Computed values

Compound  Space group  Functional  450 nm reflectance [%]  550 nm reflectance [%]  633 nm reflectance [%]  650 nm reflectance [%]
Al3Pd4MgLa2  P-4m2, #115  DFT (r2SCAN)  44  59  65  65
La2PtSn  Amm2  DFT (r2SCAN)  44  46  54  55
Al3Pt2Sr4  C2/m, #12  DFT (r2SCAN)  44  54  62  62
Sc2ZnIn  P4/mmm  DFT (r2SCAN)  49  52  57  57
ZnPtPdCa2  Imm2, #44  DFT (r2SCAN)  42  47  47  50
Hf4AgIn5  P4/mmm  DFT (r2SCAN)  50  51  53  53
Ca3SbP  Pmma  r2SCAN+rVV10  38  37  33  33
Ga2Ag9La3  Immm, #71  DFT (r2SCAN)  58  64  67  67
CoNiTe4  P2/m, #10  r2SCAN+rVV10  53  58  60  59
IrNi  R-3m, #166  DFT (r2SCAN)  72  69  71  71
AgCuMg6  I4/mmm, #139  DFT (r2SCAN)  87  85  83  82
Ta2BS  P63/mmc  DFT (r2SCAN)  40  44  51  53
CsCl-type RhY  -  DFT (r2SCAN)  31  43  56  58
Zn2Sr3Ge4  C2/m, #12  DFT (r2SCAN)  44  44  41  40
La3RhPd2In3  P-62m  DFT (r2SCAN)  47  48  50  51
Rh2CrO6  P42/mnm, #136  DFT (r2SCAN)  33  26  21  20